Calculated properties

Q: What does DFT-PBE give for beta-sodium hexafluoroaluminate (Fm-3m, cubic)?
A: The unit cell volume (Z = 4) is 516.8 Å³.